First-principles data

## InGaI3 (space group R-3)
r2SCAN+rVV10 results
net moment: 0.00 μB per formula unit

## BaCr2(P2O7)2 (space group P-1, No. 2)
r2SCAN+U results
net moment: 0.00 μB per formula unit

## Cs2MgCdCl6 (space group P-3m1)
r2SCAN+rVV10 results
net moment: 0.00 μB per formula unit

## LiY7Ni7CrF40 (space group P1, No. 1)
r2SCAN+U results
remark: the magnetic order is undecided
net moment: 0.00 μB per formula unit